Simulation summary

| Crystal | Space group | Functional | Result |
|---|---|---|---|
| Mg30NiFeO32 | P4/mmm | r2SCAN+U | mean Bader charge (Mg) 1.74 e; mean Bader charge (Ni) 1.25 e; mean Bader charge (Fe) 1.39 e; mean Bader charge (O) -1.72 e |
| CaY2Mg6 | P6/mmm | r²SCAN | mean Bader charge (Ca) 1.18 e; mean Bader charge (Y) 0.98 e |
| Ca2Zn5Al3 | Ibam | r²SCAN | mean Bader charge (Ca) 1.38 e; mean Bader charge (Zn) -0.92 e; mean Bader charge (Al) 0.62 e |
| Sr2ZrTiO6 | I4/m | r²SCAN | mean Bader charge (Sr) 1.62 e; mean Bader charge (Zr) 2.62 e; mean Bader charge (Ti) 2.36 e; mean Bader charge (O) -1.37 e |
| NaV5S8 | Cm | r²SCAN | mean Bader charge (Na) 0.90 e; mean Bader charge (V) 1.50 e; mean Bader charge (S) -1.05 e |
| ScAg2Ga2 | R-3m | r²SCAN | mean Bader charge (Sc) 1.48 e; mean Bader charge (Ag) -0.44 e; mean Bader charge (Ga) -0.30 e |
| CaYPuO6 | P-31c | r2SCAN+U | mean Bader charge (Ca) 1.67 e; mean Bader charge (Y) 2.24 e; mean Bader charge (Pu) 2.74 e; mean Bader charge (O) -1.11 e |
| Ca2ZrSnO6 | R3 | r²SCAN | mean Bader charge (Ca) 1.60 e; mean Bader charge (Zr) 2.65 e; mean Bader charge (Sn) 2.57 e; mean Bader charge (O) -1.40 e |
| Mg5PdIn2 | I4/mmm | r²SCAN | mean Bader charge (Mg) 1.38 e; mean Bader charge (Pd) -4.50 e; mean Bader charge (In) -1.19 e |
| La2CoGe3 | Fmmm | r²SCAN | mean Bader charge (La) 1.51 e; mean Bader charge (Co) -0.47 e; mean Bader charge (Ge) -0.85 e |
| Ca2Ir3PdGa4 | P-4m2 | r²SCAN | mean Bader charge (Ca) 1.46 e; mean Bader charge (Ir) -1.37 e; mean Bader charge (Pd) -0.60 e; mean Bader charge (Ga) 0.45 e |
| Zr5In2Si2 | Cmce | r²SCAN | mean Bader charge (Zr) 1.19 e; mean Bader charge (In) -1.21 e; mean Bader charge (Si) -1.77 e |
| K2SBr6 | Fm-3m | r2SCAN+rVV10 | mean Bader charge (K) 0.88 e; mean Bader charge (S) 0.51 e; mean Bader charge (Br) -0.38 e |
| CaMg2Au4In | R-3m | r²SCAN | mean Bader charge (Ca) 1.43 e; mean Bader charge (Mg) 1.59 e; mean Bader charge (Au) -1.31 e; mean Bader charge (In) 0.63 e |
| Na2LaTcN4 | Pmn2_1 | r²SCAN | mean Bader charge (Na) 0.85 e; mean Bader charge (La) 1.94 e; mean Bader charge (Tc) 1.96 e; mean Bader charge (N) -1.40 e |
| RbCuHfTeS2 | Cmcm | r2SCAN+rVV10 | mean Bader charge (Rb) 0.82 e; mean Bader charge (Cu) 0.29 e; mean Bader charge (Hf) 2.11 e; mean Bader charge (Te) -0.85 e; mean Bader charge (S) -1.18 e |